First-principles data

r2SCAN predicts that V2IrPd (P4/mmm, tetragonal) has a modulus of the V atomic spin moment with SO coupling of 0.86 μ_B.

r2SCAN+U gives CsTlNiF6 (Imma, orthorhombic) a modulus of the Ni atomic spin moment with SO coupling of 1.73 μ_B.

r2SCAN predicts that LiAmCl4 (I4_1/a, tetragonal) has a modulus of the Am atomic spin moment with SO coupling of 5.65 μ_B and a total m_s (with SOC) of 5.85 μB per formula unit.

r2SCAN+rVV10 gives K4Ac3PuS8 (R-3m, rhombohedral) a modulus of the Pu atomic spin moment with SO coupling of 4.61 μ_B and a total m_s (with SOC) of 4.85 μB per formula unit.

r2SCAN+U+rVV10 predicts that Tl3W2Cl9 (P6_3/mmc, hexagonal) has a modulus of the W atomic spin moment with SO coupling of 1.73 μ_B.

r2SCAN predicts that B2 neptunium arsenide has a modulus of the Np atomic spin moment with SO coupling of 3.59 μ_B, a modulus of the As atomic spin moment with SO coupling of 0.23 μ_B and a total m_s (with SOC) of 3.87 μB per formula unit.

r2SCAN+U predicts that Bi2FeSnO6 (P2_1/c, monoclinic) has a modulus of the Fe atomic spin moment with SO coupling of 3.45 μ_B.

r2SCAN predicts that Mn2Pu5S12 (C2/m, monoclinic) has a modulus of the Mn atomic spin moment with SO coupling of 3.44 μ_B, a modulus of the Pu atomic spin moment with SO coupling of 4.30 μ_B and a total m_s (with SOC) of 29.29 μB per formula unit.

r2SCAN gives Hf2Co2Zn3 (C2/m) a modulus of the Co atomic spin moment with SO coupling of 1.02 μ_B.

r2SCAN+U gives FeSnF6 (C2/m, monoclinic) a modulus of the Fe atomic spin moment with SO coupling of 3.47 μ_B.

r2SCAN gives RbPu2F8 (C2/m, monoclinic) a modulus of the Pu atomic spin moment with SO coupling of 3.86 μ_B and a total m_s (with SOC) of 8.68 μB per formula unit.

r2SCAN+rVV10 gives LiSrPuSe3 (P2_1/m, monoclinic) a modulus of the Pu atomic spin moment with SO coupling of 4.62 μ_B and a total m_s (with SOC) of 4.84 μB per formula unit.

r2SCAN+U predicts that KUBr5 (C2/c) has a modulus of the U atomic spin moment with SO coupling of 1.82 μ_B.

r2SCAN gives Co5Ir (C2/m, monoclinic) a modulus of the Co atomic spin moment with SO coupling of 2.02 μ_B, a modulus of the Ir atomic spin moment with SO coupling of 0.83 μ_B and a total m_s (with SOC) of 10.42 μB per formula unit.

r2SCAN gives FeCoIr2 (P4/mmm, tetragonal) a modulus of the Fe atomic spin moment with SO coupling of 3.18 μ_B and a modulus of the Co atomic spin moment with SO coupling of 2.04 μ_B.

r2SCAN+U predicts that AgBiCuO4 (Imma, orthorhombic) has a modulus of the Cu atomic spin moment with SO coupling of 0.67 μ_B and a total m_s (with SOC) of 1.00 μB per formula unit.

r2SCAN predicts that BaPtRhO6 (P312, trigonal) has a modulus of the Pt atomic spin moment with SO coupling of 0.25 μ_B, a modulus of the Rh atomic spin moment with SO coupling of 0.86 μ_B and a modulus of the O atomic spin moment with SO coupling of 0.20 μ_B.

r2SCAN+U+rVV10 predicts that GdCrI6 (C2, monoclinic) has a modulus of the Gd atomic spin moment with SO coupling of 6.99 μ_B, a modulus of the Cr atomic spin moment with SO coupling of 3.22 μ_B and a total m_s (with SOC) of 10.00 μB per formula unit.

r2SCAN+rVV10 predicts that CsKTcI6 (P312, trigonal) has a modulus of the Tc atomic spin moment with SO coupling of 2.33 μ_B.

r2SCAN+U predicts that NaPuF5 (P-1, triclinic) has a modulus of the Pu atomic spin moment with SO coupling of 3.33 μ_B and a total m_s (with SOC) of 3.85 μB per formula unit.

r2SCAN gives GdHTe (P-6m2, hexagonal) a modulus of the Gd atomic spin moment with SO coupling of 6.88 μ_B.

r2SCAN+U+rVV10 predicts that Fe2PoCl8 (C2/m, monoclinic) has a modulus of the Fe atomic spin moment with SO coupling of 3.42 μ_B.

r2SCAN predicts that NbNi2Pt8 (C2/m) has a modulus of the Ni atomic spin moment with SO coupling of 0.92 μ_B, a modulus of the Pt atomic spin moment with SO coupling of 0.13 μ_B and a total m_s (with SOC) of 2.62 μB per formula unit.

r2SCAN gives Co3NiPt4 (I4/mmm, tetragonal) a modulus of the Co atomic spin moment with SO coupling of 2.18 μ_B, a modulus of the Ni atomic spin moment with SO coupling of 0.94 μ_B, a modulus of the Pt atomic spin moment with SO coupling of 0.39 μ_B and a total m_s (with SOC) of 8.55 μB per formula unit.

r2SCAN+rVV10 gives Li3Y2NpTe6 (C2/m, monoclinic) a modulus of the Np atomic spin moment with SO coupling of 3.69 μ_B and a total m_s (with SOC) of 3.88 μB per formula unit.

r2SCAN+U gives TlPbPuBr6 (P-31c, trigonal) a modulus of the Pu atomic spin moment with SO coupling of 4.65 μ_B and a total m_s (with SOC) of 4.86 μB per formula unit.

r2SCAN predicts that Ra2ScIrO6 (Fm-3m) has a modulus of the Ir atomic spin moment with SO coupling of 0.73 μ_B and a total m_s (with SOC) of 1.82 μB per formula unit.

r2SCAN+rVV10 gives Ag3ReCl7 (Cm, monoclinic) a modulus of the Re atomic spin moment with SO coupling of 1.67 μ_B.

r2SCAN+U gives Ca2MnPuO6 (R-3, rhombohedral) a modulus of the Mn atomic spin moment with SO coupling of 2.92 μ_B, a modulus of the Pu atomic spin moment with SO coupling of 3.20 μ_B and a total m_s (with SOC) of 6.83 μB per formula unit.

r2SCAN+U gives Sr3Fe2CmO8 (Amm2) an absolute local spin moment on curium including SOC of 6.13 μ_B.

r2SCAN predicts that BaMnAm2S5 (I4/mcm) has a modulus of the Mn atomic spin moment with SO coupling of 3.84 μ_B, a modulus of the Am atomic spin moment with SO coupling of 5.78 μ_B and a total m_s (with SOC) of 16.68 μB per formula unit.

r2SCAN gives Y5Sn3 (I4/mcm, tetragonal) a modulus of the Y atomic spin moment with SO coupling of 0.36 μ_B and a total m_s (with SOC) of 3.69 μB per formula unit.